Simulation summary

[r2SCAN] Ti8Al4CN3 (P-3m1, trigonal): energy above hull = 3 meV/atom, cohesive energy = 5.78 eV/atom, states at Fermi level = 0.45 per eV per atom, unenhanced Sommerfeld coefficient = 17.0 mJ/(mol K²), density = 4.27 g/cm³
[PET-MAD, by thermodynamic integration] Ta3S2 (Aem2): melting point by a universal potential = 1936 K, heat of fusion by a universal potential = 123.5 kJ/mol, change of volume on melting by a universal potential = 4.2 %
[r²SCAN+rVV10] La3YSe4 (Cmmm, orthorhombic): energy above hull = 11 meV/atom, cohesive energy = 5.69 eV/atom, states at Fermi level = 0.57 per eV per atom, unenhanced Sommerfeld coefficient = 10.80 mJ/(mol K²), density = 6.32 g/cm³
[r2SCAN] CaPd4Si12 (Im-3, cubic): energy above hull = 220 meV/atom, cohesive energy = 4.52 eV/atom, states at Fermi level = 0.46 per eV per atom, unenhanced Sommerfeld coefficient = 18.4 mJ/(mol K²), density = 4.56 g/cm³
[PBEsol+DMFT] Nb2Fe3Co (P6_3/mmc, hexagonal), at 12 GPa: electronic heat capacity coefficient γ = 26.502 mJ/(mol K²)
[PBEsol+DMFT] Co2Ge (Pnma, orthorhombic), +0.8% uniaxial strain along [010]: electronic heat capacity coefficient γ = 19.428 mJ/(mol K²)
[PBEsol+DMFT] Ni5In2Sn (Cmmm, orthorhombic): electronic heat capacity coefficient γ = 13.984 mJ/(mol K²)
[r2SCAN] NiIn with Au on 5 of 12 Ni sites and Sb on 2 of 12 In sites (remark: it fails the test of stability): volume change on forming from the elements = -4.70 %, heat of formation = -0.1845 eV/atom, energy above competing phases = 0.0557 eV/atom
[r2SCAN] YCuGa2Al (I-4m2, tetragonal): energy above hull = 12 meV/atom, cohesive energy = 4.01 eV/atom, states at Fermi level = 0.19 per eV per atom, unenhanced Sommerfeld coefficient = 2.20 mJ/(mol K²), density = 6.03 g/cm³
[r2SCAN] cubic K2Sn2O3: isochoric heat capacity (50 K) = 49.0 J/(mol K), isochoric heat capacity (100 K) = 100.8 J/(mol K), isochoric heat capacity (200 K) = 139.3 J/(mol K), isochoric heat capacity (298 K) = 154.7 J/(mol K), isochoric heat capacity (600 K) = 168.7 J/(mol K), isochoric heat capacity (1000 K) = 172.2 J/(mol K)
[PBEsol+DMFT] VO (P4/nmm), (001) surface, 17.9 Å film: electronic heat capacity coefficient γ = 10.492 mJ/(mol K²)
[r²SCAN+rVV10] Ni(O2)2(SO4)2 (P-1): energy above hull = 80 meV/atom, cohesive energy = 3.88 eV/atom, states at Fermi level = 0.48 per eV per atom, unenhanced Sommerfeld coefficient = 16.9 mJ/(mol K²), density = 2.69 g/cm³
[r2SCAN] Ba4SrCa (P2/m): cohesive energy = 2.01 eV/atom, states at Fermi level = 1.02 per eV per atom, unenhanced Sommerfeld coefficient = 14.40 mJ/(mol K²), density = 3.16 g/cm³
[r2SCAN] AgMgGaF6 (P-31c): vibrational entropy (50 K) = 25.2 J/(mol K), vibrational entropy (100 K) = 71.1 J/(mol K), vibrational entropy (200 K) = 156.6 J/(mol K), vibrational entropy (298 K) = 225.9 J/(mol K), vibrational entropy (600 K) = 368.1 J/(mol K), vibrational entropy (1000 K) = 478.8 J/(mol K)
[r2SCAN] Sr2Ir4GaSn3 (P-4m2, tetragonal): energy above hull = 23 meV/atom, cohesive energy = 5.01 eV/atom, states at Fermi level = 0.42 per eV per atom, unenhanced Sommerfeld coefficient = 10.0 mJ/(mol K²), density = 10.59 g/cm³, formation energy with spin-orbit coupling = -0.517 eV/atom
[r2SCAN] Mg2CoRh5B2 (P4/mbm, tetragonal): energy above hull = 0.0 meV/atom, cohesive energy = 5.29 eV/atom, states at Fermi level = 0.43 per eV per atom, unenhanced Sommerfeld coefficient = 10.1 mJ/(mol K²), density = 8.50 g/cm³